DFT results

Calculations on CsKFe2Si2O8 [P21] with r2SCAN+U+rVV10, with HSE06's ε∞ yield a largest longitudinal piezoelectric voltage coefficient of 87.2 mV m/N, a largest coupling of a longitudinal thickness vibration of 6.4 %, a largest coupling of a shear thickness vibration of 4.2 % and a largest harvesting figure e31,f²/ε of 3.3 GPa.